Computed values

We ran PBEsol, quasi-harmonic to first order, at constant pressure on LiTi3N4 (C2/m) and found that its molar heat capacity Cp at room temperature using the PBEsol functional is 148.0 J/(mol K).